crystal  symmetry  case  functional  remark  result
YAu3  Pmmn  -  DFT-r2SCAN  -  shear modulus G 28.0 GPa; Young modulus 77.4 GPa; ν 0.38; mass density 14.2 g/cm3; B 109 GPa; elastic anisotropy (universal index) 0.99
alpha-quartz SiO2  -  carbon substitutional on silicon paired with a boron substitutional on silicon  DFT-HSE06  the host may rearrange around B_Si–C_Si(+1)  trap level E_t − E_v (+/0) 0.73 eV; trap depth E_c − E_t (+/0) 7.05 eV
BaMgAu4Sn2  R-3m, rhombohedral  -  DFT-r2SCAN  -  intensity reflection coefficient at 450 nm 60 %; intensity reflection coefficient at 550 nm 59 %; intensity reflection coefficient at 633 nm 65 %; intensity reflection coefficient at 650 nm 66 %
Tl5SrTiVS8  P2, monoclinic  start: r²SCAN  GW (G0W0 from r2SCAN)  -  calculated bandgap energy 2.59 eV
LiCrGe2O6  C2/c, monoclinic  -  r2SCAN+U  -  3d-projected electron count per Cr site in the occupied bands 4.0; normalized first moment of the occupied Cr 3d projected density of states about the VBM -2.11 eV; 4s-projected electron count per Ge site in the occupied bands 0.5; normalized first moment of the occupied Ge 4s projected density of states about the VBM -8.25 eV; 4p-projected electron count per Ge site in the occupied bands 1.0; normalized first moment of the occupied Ge 4p projected density of states about the VBM -5.13 eV
NaLu(SeO4)2  C2/m, monoclinic  -  DFT-r2SCAN  -  m_h* (∥ b) 2.1 m_0; valence-band hole effective mass at an angle of 10° to the reciprocal axis c* 19 m_0
FeNiP  P4/nmm, tetragonal  -  DFT-r2SCAN  -  d ln M/d ln V 3.16; B 159 GPa
Sb(0001) on La-ended La2SiO5(010) (X1 oxyorthosilicate structure)  -  -  r2SCAN+rVV10  this method failed a lab check: a work of adhesion's change between two substrates  separation work 0.39 J/m2; adhesion work (no more than twice the surface energy of the metal) 0.39 J/m2; θ_c 73 degrees
Sr3IrGa3  C2/m, monoclinic  -  DFT-r2SCAN  -  E_f -0.51 eV per atom
ScFe2Pd8  C2/m, monoclinic  -  r2SCAN with spin–orbit coupling  -  MCA constant 0.34 MJ/m³; E_MAE 0.17 meV per magnetic atom; μ₀H_a 1.5 T; magnetic hardness parameter 1.17; upper limit of the energy product 62 kJ/m³; spin magnetization μ₀M 0.56 T
melilite-type Ho2Be2SiO7  -  -  r2SCAN shifted to the HSE06 gap  4f levels left out  absorption threshold for vertical transitions at α = 1 μm⁻¹ 6.93 eV; calculated onset–gap separation (E_onset − E_gap) 0.03 eV; absorption threshold for vertical transitions at α = 10 μm⁻¹ 7.80 eV; direct contribution to the absorption coefficient at 589 nm 0.00 per μm; photovoltaic efficiency limit of a 0.5 μm film from direct optical transitions 0.0 %
Ti5TaRu4  P4/mmm, tetragonal  -  DFT-r2SCAN  -  C11 408 GPa; C12 113 GPa; C13 126 GPa; C33 340 GPa; C44 93.4 GPa; C66 81.0 GPa